Computed values

At the r2SCAN level, Al2In3P4Sb (R3m, #160) shows a formation energy from the elements of -0.40 eV/atom.